First-principles data

PBEsol+U predicts that Ca1 Mo2 O8 Pb1 in I4̄ has a directionally averaged hole effective mass (harmonic mean) of 2.005 m_0.